Simulation summary

compound  symmetry  functional  bulk modulus [GPa]
Zr15Ni16Sn14Sb2  I-42m, tetragonal  r2SCAN  127
TbCoGa5  P4/mmm, tetragonal  r2SCAN  98
ordered Ba0.5Ca0.5TaO3  P4/mmm, tetragonal  MACE-MPA-0 (machine-learned potential)  175
ZrMnFe  Cmcm, orthorhombic  r2SCAN  78
Nb3Te2  I4/mmm  HSE06+D3(BJ)  99
Y2Zn2Al  P4/mbm, tetragonal  r2SCAN  68
C8H3BrO4Zn  P21/c  r²SCAN+rVV10  15
Ca2MnIr4Si3  P-4m2, tetragonal  r2SCAN  159
Ba2MnTeO6  Fm-3m, cubic  r2SCAN  130
NbRh6Pt2  C2/m, monoclinic  r2SCAN  273
CdGa2SnSb4  I-4, tetragonal  r²SCAN+rVV10  50
Ga2Si3O9  P-1, triclinic  r2SCAN  256